Computed values

1. cubic Ag2CaGe (space group Fm-3m, no. 225): hybrid DFT (HSE06) volume of the conventional unit cell 322.6 Å³, number of atoms in the cell 16, volume per atom 20.16 Å³
2. Cs2NaSbCl6 double perovskite (space group Fm-3m, no. 225): DFT (PBEsol) conventional cell volume (40 atoms) 1229 Å³
3. alpha-Al: revTPSS unit cell volume (4 atoms) 64.27 Å³
4. monoclinic WMo3 (space group C2/m, no. 12): MACE-MPA-0 (machine-learned potential) cell volume 252.2 Å³, number of formula units Z 4
5. Cu2ZrP2 (space group P-3m1): WC unit-cell volume 75.37 Å³, number of atoms in the cell 5
6. orthorhombic SiGe (space group Pmma, no. 51): MACE-MPA-0 (machine-learned potential) volume of the conventional unit cell 86.76 Å³, number of formula units Z 2
7. monoclinic Sr4CdSnP2As2 (space group Pm, no. 6): DFT (r2SCAN) volume of the unit cell 303.5 Å³, number of atoms in the cell 10
8. rhombohedral In6BAs7 (space group R3m, no. 160): DFT (PBE) cell volume V (hexagonal axes) 1153 Å³, number of formula units Z 3
9. tetragonal NaCu2SbS4 (space group I-42m, no. 121): N12 cell volume (Z = 2) 340.0 Å³
10. tetragonal CsRbSc2O4 (space group P4mm, no. 99): r2SCAN+rVV10 conventional cell volume 144.8 Å³, number of formula units Z 1
11. trigonal Ir3Co7 (space group P3m1, no. 156): DFT (r2SCAN) conventional cell volume 121.4 Å³, number of atoms in the cell 10, volume per atom 12.14 Å³
12. α-SnO (space group P4/nmm): r2SCAN+D3(BJ) volume of the conventional unit cell (4 atoms) 68.86 Å³, volume per atom 17.21 Å³